Cu3ZrSe4 [P-43m] | DFT-r2SCAN | calculated band gap: 0.0 eV
Ni$_3$VP$_3$ [P6$_3$/mcm] | r2SCAN+rVV10 | calculated band gap: 0.0 eV
CoCaGe [C2/m], at 6 GPa | DFT-r2SCAN | calculated band gap: 0.0 eV
V$_2$Cu$_6$SeS$_7$ [R3m] | DFT-HSE06 | calculated band gap: 1.9 eV
lead formate [P2$_1$2$_1$2$_1$] | DFT-HSE06 | calculated band gap: 5.2 eV
SrMgPd2Si2 [P-3m1] | DFT-HSE06 | calculated band gap: 0.0 eV
La2GaN3 [C2/c], (001) surface, 11.9 Å film | MS-B86bl | calculated band gap: 1.9 eV
P$_2$Te$_4$O$_{13}$ [P2$_1$/c] | DFT-HSE06 | calculated band gap: 4.5 eV